DFT results

r2SCAN+U+rVV10 predicts that CrVF$_{7}$ in P$\bar{1}$, triclinic has a volume of the unit cell (Z = 8) of 884.2 Å³.